Q: What does r2SCAN give for LiHgZn2F8 (Cmmm, orthorhombic)?
A: The critical temperature for antiferromagnetic order is 17 K, the mean-field estimate of the ordering temperature is 44 K, the asymptotic Curie temperature is -40 K, the magnon bandwidth W is 23 meV and the largest spin-wave velocity is 21 km/s.

Task: estimate the r2SCAN+rVV10 result for (Al2O3)0.869(SiO2)0.131 glass (remark: a learned potential made the glass).
Answer: mean Born effective charge (BEC) on aluminum atoms 2.80 e, mean Born effective charge (BEC) on oxygen atoms -1.84 e and mean Born effective charge (BEC) on silicon atoms 3.18 e

Q: What does r2SCAN+U give for a (01-11)-oriented BaCoO2 surface (P3_121, trigonal) (half a plane of O termination above half a plane of Ba, half a plane of O and Co)?
A: The outward relaxation of surface O atoms relative to the slab center is -0.46 Å.

Q: What does PBEsol give for a Zn_Hg center (site 5 of 5) in CdHg5STe5 (Cm, monoclinic) (1 in 15)?
A: The theoretical occupied-unoccupied gap is 0.000 eV.

Q: What does r2SCAN give for TaNiGa (P-62m, hexagonal)?
A: The cell volume per atom is 14.1 A^3/atom.

Q: What does HSE06 + spin-orbit coupling give for holes in ScSeS (C2/m, monoclinic)?
A: The Seebeck coefficient at 300 K and a carrier concentration of 1e+18 cm⁻³ is 490 μV K⁻¹, the Seebeck coefficient at 300 K and a carrier concentration of 1e+19 cm⁻³ is 301 μV K⁻¹, the Seebeck coefficient at 300 K and a carrier concentration of 1e+20 cm⁻³ is 165 μV K⁻¹ and the Seebeck coefficient at 300 K and a carrier concentration of 1e+21 cm⁻³ is 85 μV K⁻¹.

Q: What does r2SCAN+rVV10 give for K3Tl3CaI8 (R-3m, rhombohedral)?
A: The EFG tensor eigenvalue Vzz for K is 0.50 ×10²¹ V/m², the electric field gradient asymmetry η at the potassium nucleus is 0.51, the magnitude of CQ(K) is 0.731 MHz, the highest K NQR frequency is 0.381 MHz, the EFG tensor eigenvalue Vzz for Tl is 3.17 ×10²¹ V/m² and the electric field gradient asymmetry η at the thallium nucleus is 0.69.

Q: What does r2SCAN with HSE06 band edges give for O vacancy in NaPrO2 (I41/amd) (remark: further charges may be stable; 4f levels left out)?
A: The (2+/+) thermodynamic transition level above the valence band edge is 2.36 eV, the (2+/+) thermodynamic transition level below the conduction band edge is 2.38 eV, the (+/0) thermodynamic transition level above the valence band edge is 3.69 eV and the (+/0) thermodynamic transition level below the conduction band edge is 1.05 eV.

Q: What does PBEsol give for Rb2V2Br3Cl3 (Pm) (remark: not the ground state; doubtful: two programs disagree under PBEsol)?
A: The magnetic moment per atom is 0.60 μB per atom.

Task: estimate the RPA+ on HSE06's orbitals result for a neutral F vacancy in CaF2 (fluorite-type, charge 0, unpaired electrons: 1) (remark: not checked against measurements).
Answer: formation energy relative to ½ F2(g) 7.19 eV

Q: What does r2SCAN give for AgAsSe2 (R-3m, rhombohedral) (remark: has imaginary modes; may be too low, without LO-TO splitting)?
A: The highest phonon frequency ω_max is 216 1/cm.

Task: estimate the r2SCAN result for CaY15O24 (C2).
Answer: theoretical band gap Eg 0.00 eV

Q: What does HSE06 give for Ca2YTaO6 (P2_1/c, monoclinic)?
A: The theoretical Eg (direct) is 5.75 eV, the theoretical band gap with SOC is 5.67 eV and the theoretical minimum vertical band gap in the presence of SOC is 5.69 eV.

Task: estimate the non-SCC DFTB (tight binding) result for SiO2 (C222_1, orthorhombic) (+1.2% shear strain between [100] and [010]).
Answer: strain energy 0.143 meV per atom and shear stress σs 0.277 GPa

Q: What does r2SCAN give for CdSeO4 (Pmn21)?
A: The maximum thickness-shear-mode (TSM) coupling coefficient k² is 23.5 %, the largest effective e31 of a substrate-clamped film is 1.23 C/m² and the largest energy harvesting figure of merit e31,f²/ε is 21.5 GPa.

Q: What does HSE06 give for the (001) surface of CoSi3P3 (P21) (ending in P over SiP, from the bulk band edges)?
A: The valence band maximum below the vacuum level is 5.97 eV.

Task: estimate the r2SCAN+U result for lithiated spinel LiMnO2.
Answer: effective mass of conduction electrons within the a–b plane 2.0 mₑ and electron effective mass along the c axis 10 mₑ

Q: What does r2SCAN give for Zr3ZnAl2 (P4/mmm, tetragonal)?
A: The cell volume per atom is 18.9 A^3/atom.

Task: estimate the r2SCAN result for Ti2Zn2In (Cmmm, orthorhombic).
Answer: 5p-projected electron count per In site in the occupied bands 2.8 and In 5p-band center vs. EF (occupied states) -3.06 eV

Task: estimate the r2SCAN result for V2CrS6 (P-31m, trigonal) (remark: doubtful: it includes the strain energy of another functional's geometry).
Answer: enthalpy of formation -0.95 eV per atom

Task: estimate the r2SCAN result for La2W2N5 (P4/mmm, tetragonal).
Answer: interband imaginary permittivity ε″ at 0.5 eV 13, interband imaginary permittivity ε″ at 0.75 eV 16, interband imaginary permittivity ε″ at 1 eV 16, interband imaginary permittivity ε″ at 1.25 eV 12, interband imaginary permittivity ε″ at 1.5 eV 14 and interband imaginary permittivity ε″ at 2 eV 9.7

Task: estimate the r2SCAN result for LiCoGe2 (Fm-3m).
Answer: bulk modulus B 114 GPa

Q: What does HSE06 + spin-orbit coupling give for Rb2Se3 (Cmc2_1, orthorhombic)?
A: The intrinsic carrier concentration at 900 K is 1.7e+16 per cm³.

Task: estimate the r2SCAN result for TlPt2Se3 (P-3m1).
Answer: electron DOS effective mass 0.73 mₑ, conduction-band effective DOS at 300 K 1.6e+19 per cm³, energy separation between the two lowest conduction bands 0.36 eV, valence-band hole effective mass 0.34 mₑ, density-of-states mass md* for holes 0.78 mₑ and effective density of states at the valence band edge at 300 K 1.7e+19 per cm³

Q: What does r2SCAN give for NiPd2Se4 (C2/m, monoclinic)?
A: The interband imaginary permittivity ε″ at 3 eV is 7.6 and the interband imaginary permittivity ε″ at 5 eV is 4.0.

Task: estimate the N12 result for Ca3In4O9 (R32, rhombohedral).
Answer: theoretical band gap Eg 2.02 eV

Task: estimate the r2SCAN+U result for MgFeTi4O10 (Amm2).
Answer: vibrational free energy F_vib at T = 50 K 72 meV per atom, vibrational free energy F_vib at T = 100 K 71 meV per atom, vibrational free energy F_vib at T = 200 K 64 meV per atom, vibrational free energy F_vib at T = 298 K 51 meV per atom, vibrational free energy F_vib at T = 600 K -26 meV per atom and vibrational free energy F_vib at T = 1000 K -183 meV per atom

Task: estimate the r2SCAN result for MgTi2Co3 (P4/mmm, tetragonal).
Answer: interband imaginary permittivity ε″ at 3 eV 23 and interband imaginary permittivity ε″ at 5 eV 9.5

Q: What does r2SCAN give for Sr2TaO3N (Cmcm, orthorhombic)?
A: The bulk-to-shear modulus ratio is 1.80, the longitudinal elastic wave velocity (vl) is 6.00 km/s, the transverse sound velocity is 3.39 km/s, the average sound velocity is 3.77 km/s, the ΘD is 458 K and the κ_min is 1.2 W/m·K.

Task: estimate the HSE06+BSE result for ordered Sn0.5Si0.5O2 (I-4, tetragonal).
Answer: lowest direct exciton binding energy 1.541 eV, lowest optically allowed excitonic transition energy 4.139 eV and n at 589 nm including e–h interaction 1.699

Task: estimate the r2SCAN+rVV10 result for In2As (P-3m1, trigonal).
Answer: (ρλ)_max (worst transport axis) 20.3 ×10⁻¹⁶ Ω m²

Task: estimate the r2SCAN+rVV10 result for Sb(SH)S (Pnma, orthorhombic).
Answer: cell volume per atom 20.2 A^3/atom